DFT (r2SCAN) run on monoclinic La8RuZn2 [C2/m, #12] finished: electric field gradient Vzz at Ru = 12.4 ×10²¹ V/m², EFG asymmetry parameter η at the Ru site = 0.87, size of the Ru NMR quadrupolar coupling CQ = 138 MHz, maximum ruthenium nuclear quadrupole resonance (NQR) frequency = 37.3 MHz, electric field gradient Vzz at Zn = 2.52 ×10²¹ V/m², EFG asymmetry parameter η at the Zn site = 0.48
DFT (r2SCAN) run on face-centered cubic Al, [111] axis strained uniaxially by -1.2% finished: bulk resistivity × MFP, basal plane = 5.185 10⁻¹⁶ Ω m², product of resistivity and electron mean free path along the c direction = 5.506 10⁻¹⁶ Ω m², energy difference ΔE with respect to the unstrained lattice = 1.009 meV per atom, applied uniaxial stress (σ > 0 for tension) = -1.400 GPa